Computed values

## Fr2FeS2 (Ibam)
r2SCAN+rVV10 shifted to the HSE06 gap results
zero-frequency electronic refractive index: 2.13
high-frequency relative permittivity: 4.53
refractive index at a wavelength of 589 nm: 2.32
long-wavelength birefringence: 0.342
birefringence (λ = 589 nm): 0.638
photon energy at which the direct absorption coefficient reaches 1 μm⁻¹: 2.73 eV